Calculated properties

Within HSE, holes in rhombohedral NaDySe$_2$ (space group No. 166) is found to have a Seebeck coefficient at 600 K (doping 1e+18 per cm³) of 659 μV/K, a Seebeck coefficient at 600 K (doping 1e+19 per cm³) of 461 μV/K, a Seebeck coefficient at 600 K (doping 1e+20 per cm³) of 272 μV/K and a Seebeck coefficient at 600 K (doping 1e+21 per cm³) of 118 μV/K. monoclinic Nb$_2$O$_2$(Se$_2$O$_5$)(SeO$_3$)$_2$ (space group No. 7) was studied in r²SCAN, where its nearest neighbours (Se–O) equals 1.63 Å and its nearest neighbours (Nb–O) equals 1.79 Å.